Calculated properties

compound  space group  theory  W–neighbour distance averaged over the 6 closest atoms [Å]
VW$_3$O$_8$  Immm  r²SCAN  2.007